DFT results

Formula  Space group  Functional  Remark  Bulk over shear modulus  Longitudinal sound speed [km/s]  Transverse sound speed [km/s]  Mean sound speed [km/s]  Debye temperature [K]  Minimum lattice thermal conductivity [W/(m K)]
orthorhombic TaTiP  Pnma, No. 62  DFT-r2SCAN  metallic, and in good metals electrons carry most of the heat  1.81  6.01  3.39  3.77  451  1.2
tetragonal Ga4Ni3La  P4/mmm, No. 123  DFT-r2SCAN  metallic, and in good metals electrons carry most of the heat  3.17  4.57  2.15  2.42  285  0.77
hexagonal dirubidium disulfide (Rb2S2)  P-62m, No. 189  r²SCAN+rVV10  -  2.36  3.26  1.70  1.90  175  0.35
hexagonal Bi2MnHo6  P-62m, No. 189  r²SCAN+rVV10  metallic, and in good metals electrons carry most of the heat  1.66  3.33  1.92  2.14  210  0.44
orthorhombic Cu2BiYSr2O7  Ima2, No. 46  DFT-r2SCAN  -  1.93  5.40  2.99  3.33  413  1.1
hexagonal Ga2Gd  P6/mmm, No. 191  DFT-r2SCAN  metallic, and in good metals electrons carry most of the heat  1.27  4.61  2.86  3.15  339  0.75
Sr2Y3Sn4  P21/c  DFT-r2SCAN  metallic, and in good metals electrons carry most of the heat  1.49  4.25  2.53  2.80  265  0.53
YRhZn3  P21/m  DFT-r2SCAN  metallic, and in good metals electrons carry most of the heat  2.98  4.28  2.06  2.31  268  0.71
monoclinic Ru2Gd5O12  C2/m, No. 12  DFT-r2SCAN  -  2.33  5.79  3.02  3.38  422  1.2
orthorhombic BeZnSe2  Pna21, No. 33  DFT-r2SCAN  -  1.76  5.08  2.89  3.21  354  0.83
Ba2Pd6SiAs  R-3m  DFT-r2SCAN  metallic, and in good metals electrons carry most of the heat  3.78  4.01  1.77  2.00  215  0.55
cubic GaPtFe2  F-43m, No. 216  DFT-r2SCAN  metallic, and in good metals electrons carry most of the heat  3.18  4.71  2.22  2.49  314  0.91
rhombohedral Mn2MgF6  R-3, No. 148  r²SCAN+U  -  1.31  3.51  2.16  2.38  287  0.71
monoclinic Sc4SiPTe2  P2/m, No. 10  DFT-r2SCAN  metallic, and in good metals electrons carry most of the heat  1.51  5.69  3.37  3.73  394  0.87
tetragonal Fe4ZrB2  P42/mnm, No. 136  DFT-r2SCAN  metallic, and in good metals electrons carry most of the heat  1.69  6.77  3.89  4.32  579  1.6
rhombohedral SnZn3Rh4  R-3m, No. 166  DFT-r2SCAN  metallic, and in good metals electrons carry most of the heat  2.32  5.32  2.78  3.11  384  1.0
BaMgP2O7  P21/c  DFT-r2SCAN  -  1.85  5.43  3.05  3.39  423  1.1
SrAu6Zn6  Immm  DFT-r2SCAN  metallic, and in good metals electrons carry most of the heat  5.28  3.24  1.26  1.43  165  0.48
V5Cr4Pd  P4/mmm  DFT-r2SCAN  metallic, and in good metals electrons carry most of the heat  2.56  5.36  2.72  3.04  384  1.1
orthorhombic RhCo2YSi2  Imma, No. 74  DFT-r2SCAN  metallic, and in good metals electrons carry most of the heat  1.65  6.85  3.97  4.40  543  1.4
tetragonal PtFeMn2  I-4m2, No. 119  DFT-r2SCAN  metallic, and in good metals electrons carry most of the heat  1.76  4.75  2.70  3.00  373  0.98
monoclinic Zn11PtSc  C2/m, No. 12  DFT-r2SCAN  metallic, and in good metals electrons carry most of the heat  2.37  4.51  2.35  2.63  318  0.85
trigonal Fe8W3Ti  P3m1, No. 156  DFT-r2SCAN  metallic, and in good metals electrons carry most of the heat  1.87  5.53  3.09  3.44  436  1.2
orthorhombic AuY2Si  Amm2, No. 38  DFT-r2SCAN  metallic, and in good metals electrons carry most of the heat  1.76  4.68  2.66  2.95  308  0.68
rhombohedral Ru3V2Ge2  R3m, No. 160  DFT-r2SCAN  -  2.41  6.28  3.25  3.63  444  1.2
ThMn2Ge2  I4/mmm  DFT-r2SCAN  metallic, and in good metals electrons carry most of the heat  1.53  4.62  2.73  3.02  338  0.79
monoclinic Bi3Ba  C2/m, No. 12  r²SCAN+rVV10  metallic, and in good metals electrons carry most of the heat  1.79  2.51  1.42  1.58  141  0.27
monoclinic bismuth indate (BiInO3)  C2/c, No. 15  DFT-r2SCAN  -  1.92  4.15  2.30  2.56  312  0.81
tetragonal InNiFe2N  P4/mmm, No. 123  DFT-r2SCAN  metallic, and in good metals electrons carry most of the heat  1.96  5.76  3.18  3.54  463  1.3
CaBeB2O5  P21/c  DFT-r2SCAN  -  1.06  7.19  4.65  5.11  728  2.1
pyrochlore bismuth iridate  -  DFT-r2SCAN  metallic, and in good metals electrons carry most of the heat  2.30  5.42  2.84  3.18  407  1.1
orthorhombic Ce2CsBr7  Pnma, No. 62  r²SCAN+U  -  2.43  2.20  1.13  1.27  113  0.22